Simulation summary

1. ZnSn₂PbSeS₃ (space group #8): DFT (r2SCAN) mean S NN distance 2.406 angstrom, mean Se NN distance 2.515 angstrom